{"formula": "Sr4H4I3Br", "sg": "P4mm, tetragonal", "xc": "r²SCAN+rVV10", "net magnetic moment [μB per atom]": 0.0}
{"formula": "SeIBr", "sg": "Cm, monoclinic", "xc": "r²SCAN+rVV10", "net magnetic moment [μB per atom]": 0.0}
{"formula": "KNaSb2S4", "sg": "P1, triclinic", "xc": "DFT-r2SCAN", "net magnetic moment [μB per atom]": 0.0}
{"formula": "ReOCl3 (rhenium oxytrichloride)", "sg": "C2/m, monoclinic", "xc": "r²SCAN+rVV10", "net magnetic moment [μB per atom]": 0.0}
{"formula": "Pd2Cu4Sn", "sg": "P4/nmm, tetragonal", "xc": "DFT-r2SCAN", "net magnetic moment [μB per atom]": 0.0}
{"formula": "TlPS3", "sg": "Immm", "xc": "r²SCAN+rVV10", "net magnetic moment [μB per atom]": 0.0}
{"formula": "Ca2CoO4", "sg": "I4/mmm", "xc": "DFT-r2SCAN", "remark": "the magnetic order is undecided", "net magnetic moment [μB per atom]": 0.0}
{"formula": "WZ gallium arsenide", "xc": "DFT-r2SCAN", "net magnetic moment [μB per atom]": 0.0}
{"formula": "LuTaN2", "sg": "P-6m2", "xc": "DFT-r2SCAN", "net magnetic moment [μB per atom]": 0.0}
{"formula": "YBiCu2S4", "sg": "P2/m", "xc": "DFT-r2SCAN", "net magnetic moment [μB per atom]": 0.0}
{"formula": "Pa2Ir2Sn", "sg": "P4/mbm", "xc": "DFT-r2SCAN", "net magnetic moment [μB per atom]": 0.0}
{"formula": "CsBOS", "sg": "Cmc21, orthorhombic", "xc": "r²SCAN+rVV10", "net magnetic moment [μB per atom]": 0.0}
{"formula": "Cd2GeS4", "sg": "Fd-3m", "xc": "r²SCAN+rVV10", "net magnetic moment [μB per atom]": 0.0}
{"formula": "NaPaO3", "sg": "R-3", "xc": "r²SCAN+rVV10", "net magnetic moment [μB per atom]": 0.0}
{"formula": "Th2Pd2Sn", "sg": "Cmmm, orthorhombic", "xc": "DFT-r2SCAN", "net magnetic moment [μB per atom]": 0.0}
{"formula": "Re2Rh2Ir", "sg": "Cmcm", "xc": "DFT-r2SCAN", "net magnetic moment [μB per atom]": 0.0}
{"formula": "ZrSb", "sg": "Cmcm, orthorhombic", "xc": "r²SCAN+rVV10", "remark": "the magnetic order is undecided", "net magnetic moment [μB per atom]": 0.0}
{"formula": "Li2Ca2Ta3O10", "sg": "I4/mmm, tetragonal", "xc": "DFT-r2SCAN", "net magnetic moment [μB per atom]": 0.0}
{"formula": "SrGaH5", "sg": "P21, monoclinic", "xc": "DFT-r2SCAN", "net magnetic moment [μB per atom]": 0.0}
{"formula": "La2Ni2I", "sg": "P63/mmc, hexagonal", "xc": "r²SCAN+rVV10", "net magnetic moment [μB per atom]": 0.0}
{"formula": "Pt4AgCdP", "sg": "P4/mmm", "xc": "DFT-PBEsol", "net magnetic moment [μB per atom]": 0.0}
{"formula": "Ca2VSbO6", "sg": "Cmc21, orthorhombic", "xc": "DFT-r2SCAN", "net magnetic moment [μB per atom]": 0.0}
{"formula": "Cu6VO8Br", "sg": "Fm-3m, cubic", "xc": "DFT-r2SCAN", "net magnetic moment [μB per atom]": 0.2}
{"formula": "Ba18Dy7Ga5O36", "sg": "P-3", "xc": "DFT-HSE06", "remark": "4f moments left out", "net magnetic moment [μB per atom]": 0.0}
{"formula": "ZrN (zirconium nitride)", "sg": "P63/mmc, hexagonal", "xc": "DFT-r2SCAN", "net magnetic moment [μB per atom]": 0.0}
{"formula": "CdAs", "sg": "Pbca", "xc": "r²SCAN+D4", "net magnetic moment [μB per atom]": 0.0}
{"formula": "NpS2", "sg": "Fm-3m, cubic", "xc": "DFT-r2SCAN", "net magnetic moment [μB per atom]": 1.0}
{"formula": "TcAsP3", "sg": "P-1, triclinic", "xc": "DFT-r2SCAN", "net magnetic moment [μB per atom]": 0.0}
{"formula": "monoclinic Ga2S3", "sg": "Cc", "xc": "r²SCAN+rVV10", "net magnetic moment [μB per atom]": 0.0}
{"formula": "K2TaO2(PO4)", "sg": "Pnma, orthorhombic", "xc": "r²SCAN+rVV10", "net magnetic moment [μB per atom]": 0.0}
{"formula": "Hf3InB", "sg": "Pm-3m", "xc": "DFT-PBE", "net magnetic moment [μB per atom]": 0.0}
{"formula": "TiWO4", "sg": "P21/c, monoclinic", "xc": "DFT-r2SCAN", "net magnetic moment [μB per atom]": 0.0}